Crystal  Space group  System  Theory  Lowest optical phonon frequency at Γ (imaginary shown as negative) [cm-1]
ordered Sr₁.₇₅Ca₀.₂₅As  R3m  keeping the Sr₇CaP₄ lattice  PET-MAD-S 1.6 (machine-learned potential)  54.17